r2SCAN gives orthorhombic SrCa3Ni in Pnma, No. 62 a total magnetic moment per atom of 0.00 μB/atom.

r2SCAN gives triclinic CaSb3 in P-1, No. 2 a total magnetic moment per atom of 0.00 μB/atom.

r2SCAN gives triclinic SrAg2ScF8 in P-1, No. 2 a total magnetic moment per atom of 0.00 μB/atom.

r2SCAN gives Lu2Si2O7 in P43212 a total magnetic moment per atom of 0.00 μB/atom.

PBEsol predicts that ZrAuGa in P-6m2 has a total magnetic moment per atom of 0.00 μB/atom.

r2SCAN gives rhombohedral Sc3TiO6 in R-3, No. 148 (remark: the magnetic order is undecided) a total magnetic moment per atom of 0.10 μB/atom.

BLYP predicts that tetragonal Sc2MnAgC in P4/mmm, No. 123 has a total magnetic moment per atom of 0.00 μB/atom.

r2SCANh gives cubic CeIn3 in Pm-3m, No. 221 (remark: in its own antiferromagnetic order) a total magnetic moment per atom of 0.00 μB/atom.

r2SCAN+U gives La3TiO6 in P-1 a total magnetic moment per atom of 0.00 μB/atom.

r2SCAN predicts that NaSr2OsO6 in P-1 has a total magnetic moment per atom of 0.10 μB/atom.

r2SCAN predicts that monoclinic Pa6PS5 in C2/m, No. 12 has a total magnetic moment per atom of 0.17 μB/atom.

r2SCAN+rVV10 gives orthorhombic ZrAsP in Pnma, No. 62 a total magnetic moment per atom of 0.00 μB/atom.

r2SCAN gives orthorhombic Zr3TaSi2 in Fmm2, No. 42 a total magnetic moment per atom of 0.00 μB/atom.

r2SCAN+rVV10 predicts that trigonal Ta2NbSe2S4 in P3m1, No. 156 has a total magnetic moment per atom of 0.26 μB/atom.

r2SCAN+rVV10 predicts that Bi2OF4 in R-3m has a total magnetic moment per atom of 0.00 μB/atom.

r2SCAN+rVV10 predicts that monoclinic Ba2CaP2 in P21/c, No. 14 has a total magnetic moment per atom of 0.00 μB/atom.